DFT results

compound; space group; system; functional; remark; result
EuCu6P2; P4/mmm; -; DFT (r2SCAN); -; average imaginary part of the interband relative permittivity (800–2500 nm) 32
LiH2PO4; Pna21; -; the Bethe-Salpeter equation (on r2SCAN's bands); -; "S1 exciton binding energy (BSE) 1.315 eV; E(S1) − E(T1) 260.9 meV; oscillator strength of the first bright exciton along its strongest polarization direction 0.35 per nm³; total oscillator strength of the first bright excitonic transition 0.12 per nm³; energy of the first non-dark singlet exciton relative to the lowest singlet 0.000 meV; energy offset ΔE of the lowest optically bright exciton from the lowest singlet state 348 meV"
NaGdHgPb; F-43m; -; DFT (r2SCAN); -; size of the spin moment per gadolinium atom with spin-orbit interaction included 7.13 μB
Cd2V2O7; C2/m; -; DFT (PBEsol); -; K0 94 GPa
Ta3VC2Si2; Pm; -; r2SCAN+D3(BJ); -; calculated bandgap 0.00 eV
Cu2Sb2S5; C2/m; -; r2SCAN+rVV10; -; worst-axis ρ0λ 55.4 ×10⁻¹⁶ Ω m²
NaCa2CrCl8; P2/m; -; r2SCAN+U+rVV10; -; net magnetization 0.00 Bohr magnetons per atom
Ge/In0.125Ga0.875As0.125P0.625Sb0.25, coherently strained to (110)-oriented Ge; -; -; HSE06+SOC; -; "band offset VBM(first layer) − VBM(second layer) 0.466 eV; calculated energy gap of the first layer 0.716 eV; calculated energy gap of the second layer 1.48 eV"
SnTa2O6; C2/c; -; DFT (r2SCAN); -; "B/G ratio 1.75; longitudinal wave speed cL 5.18 km/s; shear wave velocity 2.95 km/s; vm 3.28 km/s; Debye temperature 415 K; glass limit of κ_lat 1.1 W/m-K"
YZnInSe3; Cmcm; -; r2SCAN+rVV10 and r2SCAN; -; "wavenumber of the most intense infrared band 149 cm-1; highest infrared intensity among the vibrational modes 526 km/mol; infrared intensity sum 1588 km/mol; highest polar LO phonon frequency 244 cm-1"
beta-MgSO4; -; temp. 300 K; DFT (r2SCAN); -; "κL 5.7 W/m-K; lattice thermal conductivity κ_pure of isotopically pure material 5.8 W/m-K; lattice thermal conductivity of a polycrystal with 100 nm grains 4.0 W/m-K; lattice thermal diffusivity αL 2.5 mm²/s; isochoric heat capacity per unit volume 2.26 MJ/(m³ K); heat-capacity-weighted anharmonic phonon linewidth as a percentage of frequency 1.9"
Mo11Cr5; Pm; -; DFT (r2SCAN); -; "width of the hyperbolic energy window 0.00 eV; CIE 1976 a,b chroma 3; CIE L* 82; a* 2; b* 2; minimum plasma frequency over polarization directions 3.90 eV"
Tl2BiNpO6; Fm-3m; -; DFT (r2SCAN); -; cell volume per atom 16.6 Å³/atom
HfTa2Pt2S10; P-1; Cl substituting for S (next to 1 Hf and 2 Ta), 1 in 20; rVV10; -; average DOS within approximately ±0.4 eV of the Fermi level 0.390 states/eV per atom
TaWB; Cmcm; -; DFT (r2SCAN); -; "principal EFG component Vzz at the B site 0.36 ×10²¹ V/m²; EFG asymmetry parameter η at the B site 0.79; magnitude of the B quadrupole coupling constant 0.358 MHz; highest-frequency B NQR line 0.197 MHz"
ordered BaTe0.8Se0.2; Immm; -; r2SCAN+rVV10; -; ΔEf -2.16 eV/atom
BaTe2; I4/mcm; Br incorporated on the Te sublattice; r2SCAN+rVV10 with HSE06 band edges; -; "(1+/0) thermodynamic transition level above the valence band edge 0.01 eV; donor ionization energy (1+/0) 1.11 eV; acceptor ionization energy (0/1-) 0.27 eV; (0/1-) thermodynamic transition level below the conduction band edge 0.85 eV"
Ca4Sc2O5; P-3m1; -; DFT (r2SCAN); -; cell volume per atom 14.4 Å³/atom
Ra2ThO4; Pbam; -; hybrid DFT (HSE06); -; "calculated smallest direct gap 4.33 eV; mass density 8.72 g/cc; energy relative to competing phases -3 meV/atom"
Pt3Si2; Cmcm; -; DFT (r2SCAN); -; "C44 80.3 GPa; C55 76.7 GPa; C66 64.4 GPa"
Ti4CoAg; P4/mmm; -; DFT (r2SCAN); -; "C11 236 GPa; C12 57.4 GPa; C13 103 GPa; C33 168 GPa; C44 82.6 GPa; C66 52.4 GPa"
Li2PbNiO4; Imma; -; hybrid DFT (HSE06); -; largest magnitude of the magnetisation integrated over one Ni-centred atomic sphere 1.71 μB
MgO; Fm-3m; N on O's site next to interstitial H; PBE0; -; "binding energy Eb (positive means attraction) for N_O^× + H_i^• -> (N_O–H_i)^• 0.88 eV; binding energy Eb (positive means attraction) for N_O′ + H_i^• -> (N_O–H_i)^× 2.56 eV; binding energy Eb (positive means attraction) for N_O′ + H_i′ -> (N_O–H_i)′′ -0.33 eV"
Li2TcBr6; R-3; -; r2SCAN+rVV10; -; cell volume per atom 25.2 Å³/atom
WP2; Cmc21; -; HISS; -; average DOS within approximately ±0.4 eV of the Fermi level 0.114 states/eV per atom
AgInTe2; Pna21; conduction electrons; r2SCAN+SOC; The undoped crystal's own electrons and holes change the coefficient by 10 μV/K or more up to 10¹⁸ per cm³ at 900 K, and the second set's often at heavier doping and lower temperature too. Those values hang on the gap, and on giving electrons and holes the same relaxation time. r2SCAN usually makes a gap too narrow. HSE06 gives these bands a gap of 0.85 eV; "max. power factor/τ (T = 300 K) 0.95 ×10¹⁰ W/(m K² s); max. power factor/τ (T = 600 K) 2.6 ×10¹⁰ W/(m K² s); max. power factor/τ (T = 900 K) 6.4 ×10¹⁰ W/(m K² s)"
Pd6ZnBi; P4/mmm; (111) slab; DFT (r2SCAN); -; surface energy per unit area 1.31 J/m²
AlPO4; C2; -; DFT (r2SCAN); -; "maximum Pockels coefficient r_max 0.16 pm/V; largest EO figure of merit n³r 0.46 pm/V; max. EO figure of merit n³r/εr (εr parallel to the field) 0.13 pm/V"
Rb3Mn2Br2Cl5; I4/mmm; -; r2SCAN+U+rVV10 shifted to the HSE06 gap; -; "long-wavelength index of refraction 1.73; high-frequency relative permittivity 3.00; optical constant n at 589 nm 1.76; static electronic birefringence 0.010; birefringence value (Δn) at λ = 589 nm 0.012; Abbe no. 37"
Y5Zr4; I4/mmm; -; DFT (r2SCAN); -; "shear modulus of elasticity 22.4 GPa; Young modulus 58.8 GPa; Poisson's ratio (μ) 0.31; mass density 5.28 g/cc; bulk modulus −V(∂P/∂V) 52.7 GPa; universal anisotropy index A^U 2.6"
P2Se3; P21/c; -; r2SCAN+rVV10; -; K0 19 GPa
Nb2O5–TiO2–WO3–SiO2 glass (28.2 mol% Nb2O5, 48.7 mol% TiO2, 14.1 mol% WO3, 9 mol% SiO2); -; -; DFT (r2SCAN); a learned potential made the glass; static relative permittivity 20.3